formula & symmetry & case & theory & remark & result \\
\hline
Ti2WRh & P4/mmm & - & PBEsol & - & average DOS within approximately ±0.2 eV of the Fermi level 0.666 states/eV per atom; mean Fermi velocity ⟨vF⟩ 3.895 10⁵ m/s; polycrystalline shear modulus in the Voigt-Reuss-Hill approximation 78.21 GPa; VRH-averaged elastic modulus E 208.7 GPa; elastic modulus C11 291.3 GPa; elastic modulus C12 198.9 GPa \\
RhNiCuGa & F-43m & - & HSE06 & - & average DOS within approximately ±0.2 eV of the Fermi level 0.191 states/eV per atom; mean Fermi velocity ⟨vF⟩ 8.389 10⁵ m/s \\
Ti3W2Zn & - & (110) film, about 9 Å thick, with V for the outermost Ti & PBEsol & - & average DOS within approximately ±0.2 eV of the Fermi level 1.133 states/eV per atom; DOS spin polarization near EF -9.31 % \\
MgLaScCd & F-43m & +2% uniaxial strain along [100], other dimensions held & HSE06 & - & average DOS within approximately ±0.2 eV of the Fermi level 0.856 states/eV per atom; mean Fermi velocity ⟨vF⟩ 3.105 10⁵ m/s; strain energy Es 3.237 meV per atom; axial stress under uniaxial loading (tensile positive) 1.887 GPa \\
CaAg3B & P-6m2 & on the lattice of CaPt3B & LDA (VWN) & - & average DOS within approximately ±0.2 eV of the Fermi level 0.418 states/eV per atom \\
Ca2Ir4InGe3 & P-4m2 & -3.6% uniaxial strain along [001] & r2SCAN+D3(BJ) & - & average DOS within approximately ±0.2 eV of the Fermi level 0.412 states/eV per atom; strain energy Es 7.643 meV per atom; axial stress under uniaxial loading (tensile positive) -3.832 GPa \\
NbV2Ga2 & - & (001) film, about 10 Å thick ({110} on the underlying tetragonal axes) & LDA & - & average DOS within approximately ±0.2 eV of the Fermi level 1.057 states/eV per atom; DOS spin polarization near EF -0.39 %; largest local spin magnetic moment μ_spin 0.913 Bohr magnetons \\
FeCo3Ga4 & P4/mmm & - & r²SCAN & doubtful & average DOS within approximately ±0.2 eV of the Fermi level 0.430 states/eV per atom; DOS spin polarization near EF -13.81 %; largest local spin magnetic moment μ_spin 2.681 Bohr magnetons \\
LaAg4In & Cmmm & - & PBEsol & - & average DOS within approximately ±0.2 eV of the Fermi level 0.493 states/eV per atom; polycrystalline shear modulus in the Voigt-Reuss-Hill approximation 34.37 GPa; VRH-averaged elastic modulus E 91.34 GPa; direction-averaged Drude plasma frequency 4.630 eV; product of resistivity and electron mean free path, averaged over directions 14.54 10⁻¹⁶ Ω m²; Poisson's ratio from the Hill-averaged bulk and shear moduli 0.329 \\
Ni2CuSn4 & R-3m & (10-11) facet, 7.1 Å film & r²SCAN & - & average DOS within approximately ±0.2 eV of the Fermi level 0.433 states/eV per atom \\
Ge4PbC3 & P3m1 & on the lattice of Ge4SnC3 & GFN1-xTB (tight binding) & - & average DOS within approximately ±0.2 eV of the Fermi level 0.135 states/eV per atom \\
ZrSnSe2Te2 & P-3m1 & +3% biaxial strain in the (0001) plane & rev-vdW-DF2 & - & average DOS within approximately ±0.2 eV of the Fermi level 0.325 states/eV per atom; strain energy Es 14.87 meV per atom; average of the two in-plane principal stresses (tension taken as positive) 2.628 GPa \\
Zr6CoSe2 & P-62m & - & r²SCAN & doubtful: the k-mesh, or the interpolation on it, may be too coarse & average DOS within approximately ±0.2 eV of the Fermi level 0.557 states/eV per atom \\
Ni2SnSb & P-6m2 & (11-20) surface, 3.9 Å film & vdW-DF & doubtful & average DOS within approximately ±0.2 eV of the Fermi level 0.470 states/eV per atom \\
HfCu4Zn & F-43m & - & r²SCAN & - & average DOS within approximately ±0.2 eV of the Fermi level 0.172 states/eV per atom \\
Sr2TiNbO6 & I4/m & +3% uniaxial strain along [110] & vdW-DF2 & - & average DOS within approximately ±0.2 eV of the Fermi level 0.233 states/eV per atom \\